Within HSE06+BSE, PdSeO4 in C2/c (on the lattice of PdSO4) is found to have an energy of the first bright exciton of 2.979 eV.

Within HSE06+BSE, Cs2NaCoC6N6 in Fm-3m (ε_biax = +1.2% in the (001) plane) is found to have an energy of the first bright exciton of 5.631 eV and an index of refraction at 589 nm (excitons included) of 1.626.

SrNiF6 in R-3m (at 12 gigapascals) was studied in HSE06+BSE, where its energy of the first bright exciton equals 3.103 eV.

FeSeO in P21/c was studied in HSE06+BSE, where its energy of the first bright exciton equals 2.850 eV and its index of refraction at 589 nm (excitons included) equals 3.360.

Within HSE06+BSE, RbNiO6I in P312 is found to have an energy of the first bright exciton of 2.659 eV and an onset of the high-absorption region (α ≥ 10/μm) of 2.509 eV.